compound & space group & method & result \\
\hline
tetragonal Zn$_2$CdCa$_2$Te$_5$ & I$\bar{4}$m2, No. 119 & AM05+U & volume of the unit cell (Z = 2) 695.5 Å³ \\
trigonal ZnCdSeTe & P3m1, No. 156 & DFT-PBEsol & volume of the unit cell 112.5 Å³; number of atoms in the cell 4 \\
NdNbO4 & P2/c & r²SCANh & volume of the unit cell 157.8 Å³; number of formula units Z 2 \\
beta-GaS & P63/mmc & HSE06+D3 & volume of the unit cell 175.8 Å³; number of atoms in the cell 8; volume per atom 21.97 Å³ \\
trigonal Al$_3$InN$_3$As & P3m1, No. 156 & DFT-PBEsol & volume of the unit cell 113.8 Å³; number of formula units Z 1 \\
monoclinic MoTiS$_4$ & Cm, No. 8 & DFT (LDA) & volume of the unit cell 202.3 Å³; number of formula units Z 2; volume per atom 16.86 Å³ \\
orthorhombic Pt$_2$NbMg & Cmmm, No. 65 & DFT-HSE06 & volume of the unit cell 125.6 Å³; number of atoms in the cell 8 \\
orthorhombic GaB$_2$Sb$_3$ & Imm2, No. 44 & DFT-PBEsol & volume of the unit cell (Z = 2) 250.5 Å³ \\
AgGaSTe & Cc & DFT-r2SCAN & volume of the unit cell (16 atoms) 412.3 Å³; volume per atom 25.77 Å³ \\
RbTiCl4 & C2/c & r²SCAN+U+rVV10 & volume of the unit cell 713.3 Å³; number of atoms in the cell 24 \\
L12 Pt$_3$Sc & Pm$\bar{3}$m, No. 221 & CHGNet 0.3.0 (machine-learned potential) & volume of the unit cell 65.02 Å³; number of atoms in the cell 4 \\
monoclinic SnCd$_4$S$_6$ & Cc, No. 9 & DFT-PBEsol & volume of the unit cell 1060 Å³; number of atoms in the cell 44; volume per atom 24.08 Å³ \\